r2SCAN+rVV10 predicts that OsGa2 (I4/mmm) has a cell volume V (Z = 2) of 83.64 Å³.

PET-OMat-S (machine-learned potential) predicts that ThCs2I6 (P-3m1, #164) has a unit-cell volume (9 atoms) of 469.5 Å³.